First-principles data

Calculations on AgCuCdSiTe₄ (I4̄) with r²SCAN+rVV10 yield an average on-site harmonic force constant for silver of 59 N/m, an average on-site harmonic force constant for copper of 71 N/m, an average on-site harmonic force constant for cadmium of 68 N/m, an average on-site harmonic force constant for silicon of 169 N/m and an average on-site harmonic force constant for tellurium of 124 N/m. Calculations on paralaurionite (Pb(OH)Cl) with r²SCAN+rVV10 yield an average on-site harmonic force constant for lead of 100 N/m, an average on-site harmonic force constant for oxygen of 346 N/m, an average on-site harmonic force constant for hydrogen of 275 N/m and an average on-site harmonic force constant for chlorine of 35 N/m. Calculations on CuGaTeSe (Cc) with r²SCAN+rVV10 yield an average on-site harmonic force constant for copper of 71 N/m, an average on-site harmonic force constant for gallium of 137 N/m, an average on-site harmonic force constant for tellurium of 142 N/m and an average on-site harmonic force constant for selenium of 141 N/m. Calculations on Ca₂Nb₂O₇ (C2/m) with r2SCAN yield an average on-site harmonic force constant for calcium of 143 N/m, an average on-site harmonic force constant for niobium of 672 N/m and an average on-site harmonic force constant for oxygen of 224 N/m. Calculations on BaSrAuN (Cmcm) with r²SCAN+rVV10 yield an average on-site harmonic force constant for barium of 75 N/m, an average on-site harmonic force constant for strontium of 103 N/m, an average on-site harmonic force constant for gold of 30 N/m and an average on-site harmonic force constant for nitrogen of 76 N/m. Calculations on BaCa₄Cu₂N₄ (P4/ncc) with r2SCAN yield an average on-site harmonic force constant for barium of 67 N/m, an average on-site harmonic force constant for calcium of 119 N/m, an average on-site harmonic force constant for copper of 178 N/m and an average on-site harmonic force constant for nitrogen of 152 N/m. Calculations on wurtzstannite Cu₂HgGeS₄ with r2SCAN yield an average on-site harmonic force constant for copper of 61 N/m, an average on-site harmonic force constant for mercury of 66 N/m, an average on-site harmonic force constant for germanium of 227 N/m and an average on-site harmonic force constant for sulfur of 144 N/m. With r2SCAN, we obtain for aragonite-type SrCO₃ an average on-site harmonic force constant for strontium of 112 N/m, an average on-site harmonic force constant for carbon of 900 N/m and an average on-site harmonic force constant for oxygen of 381 N/m. Calculations on Bi6TeO12 (R-3) with r²SCAN+rVV10 yield an average on-site harmonic force constant for bismuth of 203 N/m, an average on-site harmonic force constant for tellurium of 626 N/m and an average on-site harmonic force constant for oxygen of 151 N/m. With r2SCAN, we obtain for ZnPtF6 (P-31c) an average on-site harmonic force constant for zinc of 163 N/m, an average on-site harmonic force constant for platinum of 827 N/m and an average on-site harmonic force constant for fluorine of 162 N/m. Calculations on Mg₂GeSe₄ (Pnma) with r2SCAN yield an average on-site harmonic force constant for magnesium of 66 N/m, an average on-site harmonic force constant for germanium of 222 N/m and an average on-site harmonic force constant for selenium of 115 N/m. With r2SCAN, we obtain for BaAg (Pnma) an average on-site harmonic force constant for barium of 37 N/m and an average on-site harmonic force constant for silver of 31 N/m.